First-principles data

r²SCAN+U shifted to the HSE06 gap gives CoMnCr2O6 (R3) a calculated onset above band gap of 0.02 eV, an onset of direct absorption at 10 per μm of 2.72 eV, a direct absorption at 589 nm of 0.00 per μm and an efficiency of an ideal solar cell 0.5 μm thick by direct absorption of 9.7 %.
r²SCAN+rVV10 shifted to the HSE06 gap gives C<sub>26</sub>H<sub>16</sub>N<sub>4</sub>O<sub>4</sub> (P-1) a calculated onset above band gap of 0.01 eV, an onset of direct absorption at 10 per μm of 2.87 eV, a direct absorption at 589 nm of 0.00 per μm and an efficiency of an ideal solar cell 0.5 μm thick by direct absorption of 14.0 %.
r²SCAN shifted to the HSE06 gap gives Mg<sub>3</sub>N<sub>2</sub> (R-3c) a calculated onset above band gap of 0.06 eV, an onset of direct absorption at 10 per μm of 3.34 eV, a direct absorption at 589 nm of 0.00 per μm and an efficiency of an ideal solar cell 0.5 μm thick by direct absorption of 14.3 %.
r²SCAN+rVV10 shifted to the HSE06 gap gives ordered FeTe<sub>0.25</sub>Se<sub>0.75</sub> (Amm2) a calculated onset above band gap of 0.03 eV.
r²SCAN shifted to the HSE06 gap predicts that BeP<sub>2</sub>Sn (I-42d) has a calculated onset above band gap of 0.94 eV, an onset of direct absorption at 10 per μm of 2.89 eV, a direct absorption at 589 nm of 0.014 per μm and an efficiency of an ideal solar cell 0.5 μm thick by direct absorption of 6.7 %.
r²SCAN+rVV10 shifted to the HSE06 gap predicts that Rb4SnO3 (Cc) has a calculated onset above band gap of 0.16 eV, an onset of direct absorption at 10 per μm of 3.10 eV, a direct absorption at 589 nm of 0.00 per μm and an efficiency of an ideal solar cell 0.5 μm thick by direct absorption of 6.5 %.
r²SCAN+rVV10 shifted to the HSE06 gap gives Cl<sub>6</sub>S<sub>4</sub>Zr (P-1) a calculated onset above band gap of 0.03 eV, an onset of direct absorption at 10 per μm of 2.41 eV, a direct absorption at 589 nm of 0.00 per μm and an efficiency of an ideal solar cell 0.5 μm thick by direct absorption of 17.4 %.
r²SCAN shifted to the HSE06 gap gives CoCsK<sub>2</sub>O<sub>2</sub> (I4/mmm) a calculated onset above band gap of 0.00 eV, a direct absorption at 589 nm of 0.00 per μm and an efficiency of an ideal solar cell 0.5 μm thick by direct absorption of 9.4 %.
r²SCAN+U shifted to the HSE06 gap predicts that LaO<sub>6</sub>Ti<sub>2</sub>Y (Pmc2<sub>1</sub>) has a calculated onset above band gap of 0.14 eV, an onset of direct absorption at 10 per μm of 2.51 eV, a direct absorption at 589 nm of 0.00 per μm and an efficiency of an ideal solar cell 0.5 μm thick by direct absorption of 15.4 %.
r²SCAN+rVV10 shifted to the HSE06 gap gives Br<sub>6</sub>HgPbPu (P312) a calculated onset above band gap of 0.24 eV, an onset of direct absorption at 10 per μm of 1.04 eV, a direct absorption at 589 nm of 4.3 per μm and an efficiency of an ideal solar cell 0.5 μm thick by direct absorption of 19.7 %.
r²SCAN+rVV10 shifted to the HSE06 gap gives C16H11NO3 (P-1) a calculated onset above band gap of 0.04 eV, an onset of direct absorption at 10 per μm of 1.53 eV, a direct absorption at 589 nm of 9.1 per μm and an efficiency of an ideal solar cell 0.5 μm thick by direct absorption of 31.5 %.
r²SCAN shifted to the HSE06 gap gives CaMoN<sub>2</sub> (P6<sub>3</sub>/mmc) a calculated onset above band gap of 1.27 eV, an onset of direct absorption at 10 per μm of 2.22 eV, a direct absorption at 589 nm of 5.4 per μm and an efficiency of an ideal solar cell 0.5 μm thick by direct absorption of 3.7 %.
r²SCAN+rVV10 shifted to the HSE06 gap predicts that Br<sub>6</sub>KNaNb (P-31c) has a calculated onset above band gap of 0.19 eV, an onset of direct absorption at 10 per μm of 3.53 eV, a direct absorption at 589 nm of 0.00 per μm and an efficiency of an ideal solar cell 0.5 μm thick by direct absorption of 10.4 %.
r²SCAN shifted to the HSE06 gap gives CrO<sub>12</sub>Sc<sub>6</sub> (R-3) a calculated onset above band gap of 0.06 eV, an onset of direct absorption at 10 per μm of 2.06 eV, a direct absorption at 589 nm of 14 per μm and an efficiency of an ideal solar cell 0.5 μm thick by direct absorption of 22.3 %.
r²SCAN shifted to the HSE06 gap gives As<sub>4</sub>Fe (C2/m) a calculated onset above band gap of 0.46 eV, an onset of direct absorption at 10 per μm of 1.56 eV, a direct absorption at 589 nm of 21 per μm and an efficiency of an ideal solar cell 0.5 μm thick by direct absorption of 17.0 %.
r²SCAN+rVV10 shifted to the HSE06 gap predicts that BaRbSe<sub>4</sub>U (I4mm) has a calculated onset above band gap of 0.17 eV, an onset of direct absorption at 10 per μm of 2.12 eV, a direct absorption at 589 nm of 8.6 per μm and an efficiency of an ideal solar cell 0.5 μm thick by direct absorption of 24.6 %.
r²SCAN+rVV10 shifted to the HSE06 gap predicts that Cl<sub>12</sub>H<sub>6</sub>Re (P-1) has a calculated onset above band gap of 0.04 eV, an onset of direct absorption at 10 per μm of 1.10 eV, a direct absorption at 589 nm of 0.00 per μm and an efficiency of an ideal solar cell 0.5 μm thick by direct absorption of 14.6 %.
r²SCAN shifted to the HSE06 gap gives Ag<sub>3</sub>ClS (P2<sub>1</sub>) a calculated onset above band gap of 0.50 eV, an onset of direct absorption at 10 per μm of 2.81 eV, a direct absorption at 589 nm of 3.1 per μm and an efficiency of an ideal solar cell 0.5 μm thick by direct absorption of 18.9 %.
r²SCAN+rVV10 shifted to the HSE06 gap predicts that AsBrSrZn (R-3m) has a calculated onset above band gap of 0.77 eV, an onset of direct absorption at 10 per μm of 2.51 eV, a direct absorption at 589 nm of 0.65 per μm and an efficiency of an ideal solar cell 0.5 μm thick by direct absorption of 13.3 %.
r²SCAN shifted to the HSE06 gap predicts that LiNpO<sub>8</sub>Ti<sub>2</sub> (C2/m) has a calculated onset above band gap of 0.16 eV, an onset of direct absorption at 10 per μm of 3.56 eV, a direct absorption at 589 nm of 0.00 per μm and an efficiency of an ideal solar cell 0.5 μm thick by direct absorption of 7.8 %.
r²SCAN+rVV10 shifted to the HSE06 gap gives C<sub>4</sub>H<sub>4</sub>CuIN<sub>2</sub>S (P-1) a calculated onset above band gap of 0.21 eV, an onset of direct absorption at 10 per μm of 2.68 eV, a direct absorption at 589 nm of 0.47 per μm and an efficiency of an ideal solar cell 0.5 μm thick by direct absorption of 18.7 %.
r²SCAN shifted to the HSE06 gap gives S<sub>4</sub>Se<sub>4</sub>V<sub>5</sub> (C2/m) a calculated onset above band gap of 0.24 eV, an onset of direct absorption at 10 per μm of 1.05 eV, a direct absorption at 589 nm of 32 per μm and an efficiency of an ideal solar cell 0.5 μm thick by direct absorption of 17.7 %.
r²SCAN shifted to the HSE06 gap + spin-orbit coupling predicts that K<sub>5</sub>OTl<sub>3</sub> (Cmcm) has a calculated onset above band gap of 0.26 eV, an onset of direct absorption at 10 per μm of 0.87 eV, a direct absorption at 589 nm of 54 per μm and an efficiency of an ideal solar cell 0.5 μm thick by direct absorption of 8.5 %.
r²SCAN+rVV10 shifted to the HSE06 gap gives In2GeS (I-42d) a calculated onset above band gap of 0.10 eV, an onset of direct absorption at 10 per μm of 1.93 eV, a direct absorption at 589 nm of 15 per μm and an efficiency of an ideal solar cell 0.5 μm thick by direct absorption of 21.1 %.